Calculated properties

Crystal & Space group & Theory & Result \\
\hline
Sc$_{2}$PdLi & Immm, no. 71 & HISS & unit cell volume (Z = 2) 148.1 Å³; volume per atom 18.51 Å³ \\
Hf$_{4}$N$_{5}$ & I4/m, no. 87 & DFT-r2SCAN & cell volume (Z = 2) 225.9 Å³ \\
Hg$_{3}$Cd$_{8}$NbSe$_{12}$ & P1, no. 1 & r²SCAN+rVV10 & unit cell volume (24 atoms) 691.0 Å³ \\
CsNaS2 & Imm2 & GAM & cell volume V 310.8 Å³; number of formula units Z 2; volume per atom 38.86 Å³ \\
SrPdPtSn & R3m, no. 160 & DFT-r2SCAN & unit-cell volume (hexagonal axes) 288.0 Å³; number of formula units Z 3 \\
Cu3Au-type SnNi$_{3}$ & - & MACE-MPA-0 (machine-learned potential) & cell volume 51.57 Å³; number of formula units Z 1; volume per atom 12.89 Å³ \\
NaAgCdSnO$_{4}$ & I$\bar{4}$, no. 82 & DFT-HSE06 & unit cell volume 259.2 Å³; number of formula units Z 2 \\
La$_{2}$ScAlO$_{6}$ & C2/m, no. 12 & DFT-r2SCAN & cell volume V (20 atoms) 241.6 Å³; volume per atom 12.08 Å³ \\